Computed values

Crystal; Symmetry; Functional; Remark; Result
rhombohedral Sr3Li2AuSn3; #155; r2SCAN+SOC; -; "unit cell volume (hexagonal axes) 747.5 Å³; number of formula units Z 3"
hexagonal BaMg6Ag3Au; #187; GGA-PBEsol; -; "volume of the unit cell 241.6 Å³; number of atoms in the cell 11; volume per atom 21.97 Å³"
trigonal GaAl5P5Sb; #156; GGA-PBEsol; -; "unit cell volume 260.2 Å³; number of formula units Z 1"
tetragonal TaMo3; #129; EAM (force field); -; "cell volume V 128.9 Å³; number of atoms in the cell 8"
monoclinic InIrV2O8; #12; r²SCAN; -; "volume of the unit cell 308.9 Å³; number of atoms in the cell 24"
MgZrZn; P4/nmm; HSE; -; "cell volume V 119.0 Å³; number of atoms in the cell 6; volume per atom 19.83 Å³"
hexagonal ThPdSn; #189; r²SCAN; -; unit cell volume (Z = 3) 212.7 Å³
orthorhombic WMoRhRu; #47; LDA; -; "volume of the unit cell 56.58 Å³; number of formula units Z 1"
hexagonal RbScS2; #194; r2SCAN+D3(BJ)+SOC; -; "cell volume (8 atoms) 190.8 Å³; volume per atom 23.85 Å³"
cubic Ni3ZnO4; #223; SevenNet-0 (machine-learned potential); -; unit cell volume (Z = 2) 165.1 Å³
monoclinic Zr3GeO7; #15; r²SCAN; -; volume of the unit cell (88 atoms) 1140 Å³
rhombohedral ordered IrBiTe0.25Se0.75; #146; GGA-PBEsol; -; conventional cell volume (hexagonal axes, 36 atoms) 771.0 Å³
Sn3ZnSSe3; R3m; vdW-DF2; doubtful: it relaxed to a cell whose proportions differ from the given one's by over 8%; unit-cell volume (hexagonal axes, Z = 3) 755.3 Å³
PO2; P21/c; rev-vdW-DF2; -; volume of the unit cell (12 atoms) 153.4 Å³
LiFe2F6; P312; r2SCAN+U; -; "unit cell volume 103.2 Å³; number of formula units Z 1"
cubic LaAlS3; #221; LDA; -; "unit cell volume 96.60 Å³; number of formula units Z 1"